- SnAu2La [P63/mmc]: r2SCAN Bader partial charge averaged over La sites 1.69 e, Bader partial charge averaged over Au sites -0.92 e, Bader partial charge averaged over Sn sites 0.15 e